Calculated properties

With DFT (PBEsol), we obtain for Ti3N2 (R3m) (constrained to the Hf3N2 lattice) a density of states within about 0.2 eV of the Fermi level of 0.897 states/eV per atom, a Drude plasma energy (mean over directions) of 2.295 eV and a resistivity times mean free path, ρλ (mean over directions) of 20.06 10⁻¹⁶ Ω m².